formula  space group  theory  result
BaIn2RuO6  R3  r²SCAN  cell volume V (hexagonal axes) 3180 Å³; number of formula units Z 24
Nb₃Se  Pm3̄n, no. 223  HSE06  cell volume V 132.9 Å³; number of atoms in the cell 8